Simulation summary

According to r²SCAN with HSE06 band edges, O vacancy in Sc2TeO6 [P42/mnm] (site 4f at 0.29 0.29 0, in the growth that favours it most) (remark: further charges may be stable) has a defect formation energy at the valence band maximum (q = +2) of -1.36 eV, a defect formation energy at the valence band maximum (q = +1) of 0.46 eV and a defect formation energy at the valence band maximum (q = 0) of 2.28 eV.
At the r²SCAN+U level, SrCo4O8 [C2/m] shows a valence-band separation Ev1 − Ev2 within the VBM spin channel of 0.10 eV.
According to r²SCAN+rVV10, PtTe2F [C2/m, no. 12] (at 600 K) has a phonon frequency below which 50% of the heat is carried of 48 1/cm and a phonon frequency below which 90% of the heat is carried of 84 1/cm.
According to DFT (PBEsol), MoCo6Ga [P4/mmm] has a ΔEf of -0.09 eV atom⁻¹.
At the r2SCAN meta-GGA level, Mg6PtCu5 [Cmmm, no. 65] (remark: metallic, and in good metals electrons carry most of the heat) shows a ratio of bulk to shear moduli (K/G) of 2.16, a longitudinal acoustic velocity of 4.78 km s⁻¹, a vt of 2.56 km s⁻¹, an average speed of sound of 2.86 km s⁻¹, a Debye temp. of 343 K and a glass limit of κ_lat of 0.90 W m⁻¹ K⁻¹.
According to r²SCAN with spin–orbit coupling, GeS (germanium monosulfide) [P21/m, no. 11] (remark: The undoped crystal's own electrons and holes change the coefficient by 10 μV/K or more up to 10¹⁹ per cm³ at 600 K and up to 10¹⁹ at 900 K, and the second set's often at heavier doping and lower temperature too. Those values hang on the gap, and on giving electrons and holes the same relaxation time. r2SCAN usually makes a gap too narrow. HSE06 gives these bands a gap of 0.47 eV) has a thermoelectric power of the undoped crystal along its lowest-resistivity direction at 300 K of -9 uV/K, a thermoelectric power of the undoped crystal along its lowest-resistivity direction at 600 K of -7 uV/K, a thermoelectric power of the undoped crystal along its lowest-resistivity direction at 900 K of 2 uV/K, a zero-doping Seebeck coefficient at 300 K in the second most conductive principal direction of -15 uV/K, a zero-doping Seebeck coefficient at 600 K in the second most conductive principal direction of -18 uV/K and a zero-doping Seebeck coefficient at 900 K in the second most conductive principal direction of -29 uV/K.
At the r²SCAN with HSE06 band edges level, aluminum replacing silicon in Ag2BeSiS4 [I-4, no. 82] shows a number of unpaired electrons (q = 0) of 1 and a number of unpaired electrons (q = -1) of 0.00.
According to r2SCAN meta-GGA, rhombohedral Y2Fe17N3 [R-3m, no. 166] has a bulk modulus K of 154 GPa.
At the r2SCAN meta-GGA level, KBe2F5 [C2] shows a conduction-band effective mass of 0.62 m_0.
According to band alignment in G0W0 (on r²SCAN's bands), the (110) surface of Y3AlO6 [Cmc21] has a G0W0 ionization potential of the most stable surface of 6.81 eV and a G0W0 electron affinity of the most stable surface of 0.04 eV.
According to r2SCAN meta-GGA, Zr2IrGa3 [R-3m, no. 166] has a ΔEf of -0.71 eV atom⁻¹.
At the r2SCAN meta-GGA level, MgSiAsP [I212121, no. 24] (at 300 K) shows a median phonon MFP for thermal transport of 200 nm, a median velocity of the phonons responsible for heat conduction of 3.3 km s⁻¹ and a τ_median of heat-conducting phonons of 52 ps.
At the r2SCAN meta-GGA level, Zr2As2SeS [Imm2] shows an opaque-surface solar absorptance α_sol of 55 %, a luminous transmittance T_lum for a 10 nm thin film of 29 %, a width of the hyperbolic frequency range of 0.24 eV and an average interband ε₂ between 800 and 2500 nm of 11.
According to r2SCAN meta-GGA, CrNi2Ir [P4/mmm, no. 123] has an unscreened Drude plasma frequency ħω_p of 5.43 eV, a minimum unscreened ħω_p over polarizations of 5.21 eV, a lowest plasmon excitation energy of 22.23 eV, a negative of the ratio of the real to the imaginary part of the permittivity at 633 nm of 0.05, an opaque-surface solar absorptance α_sol of 31 % and a luminous transmittance T_lum for a 10 nm thin film of 10 %.
At the r2SCAN meta-GGA level, LaMg2In2 [P4/nmm] shows an ε2 at 3 eV excluding the intraband (Drude) term of 14 and an ε2 at 5 eV excluding the intraband (Drude) term of 4.9.
At the r²SCAN+rVV10 level, Ba6Ag2Al [Fmmm, no. 69] shows a Ba-5d N(EF) per eV per Ba atom of 0.93, an Ag-4d N(EF) per eV per Ag atom of 0.038 and an Al-3p N(EF) per eV per Al atom of 0.78.